HSE06 gives the (010) face of MgH₂Se₂O₈ (P2₁/c) (terminated by a half layer of O over Se, O, a half layer of O, O, H, Mg, H, O, 2 O, O, Se, Se, O, 2 O and O, from the bulk band edges) a VBM depth below vacuum of 11.12 eV.
HISS+SOC predicts that the (010) face of In₄GaP₄Sb (Imm2) (4.2-Å-thick slab) has a VBM depth below vacuum of 5.14 eV.
r²SCAN predicts that the (011) face of Ga₃AlN₄ (Pm) (terminated by Ga₂N₂ over GaAlN₂, from the bulk band edges) has a VBM depth below vacuum of 6.02 eV.
optB86b-vdW predicts that the (110) face of KPbF₂Br (Cmcm) (10.8-Å-thick slab) has a VBM depth below vacuum of 5.52 eV.